| compound | space group | case | method | result |
|---|---|---|---|---|
| AuSr2P | P21/m | conduction electrons | HSE06 with spin–orbit coupling | Seebeck coefficient at 300 K (doping 1e+18 per cm³) -466 μV/K; Seebeck coefficient at 300 K (doping 1e+19 per cm³) -270 μV/K; Seebeck coefficient at 300 K (doping 1e+20 per cm³) -95 μV/K; Seebeck coefficient at 300 K (doping 1e+21 per cm³) -43 μV/K |
| Na2Ni2PtO6 | C2/m | - | r²SCAN+U | sizes of spin moments (with spin-orbit coupling, Ni) 1.03 μB |